First-principles data

crystal  space group  theory  hole effective mass in the Fröhlich model [m₀]  electron effective mass in the Fröhlich model [m₀]
AgZn2AlS4  I-42m  r2SCAN  1.2  0.22